Calculated properties

Crystal; Space group; Theory; Result
C₂HfNb; R3m; TM; cell volume (hexagonal axes, 12 atoms) 143.4 Å³
AlCr₄N₃; P6₃/mmc; PET-OMat-S (machine-learned potential); cell volume (Z = 2) 160.7 Å³